Calculated properties

With r2SCAN+DMFT at 600 K with a fixed double counting, we obtain for HfNb2C2 [C2/c] a magnetic ions' share of the states at the poorer edge of the gap by DMFT, taken as 0 if there is no gap or a wide band sets it of 0.00 %.
Calculations on NaCaCo2N2 [P42/nnm] (double counting: fixed, bands: r2scan, kelvin: 600) with r2SCAN+DMFT at 600 K with a fixed double counting yield a magnetic ions' share of the states at the poorer edge of the gap by DMFT, taken as 0 if there is no gap or a wide band sets it of 0.00 %.